Computed values

Within r2SCAN+rVV10, a-In31.9Zn10.1O58 (remark: a learned potential made the glass) is found to have a harmonic heat capacity (500 K) of 0.435 J/(g K) and a harmonic heat capacity (600 K) of 0.446 J/(g K).
Within HSE06 with spin–orbit coupling, electrons in HfGeSe (space group P4/nmm) is found to have a highest power factor over relaxation time (300 K) of 66 ×10¹⁰ W/(m K² s).
C15H8ClNO2 (space group P-1) was studied in r2SCAN+rVV10, where its calculated band gap equals 2.63 eV.
Cmcm YGe(001) on I4mm BaSrTi2O6(100) [perovskite (110)] was studied in r2SCAN+rVV10 (remark: this method failed a lab check: work of separation), where its work of separation equals 1.61 J/m².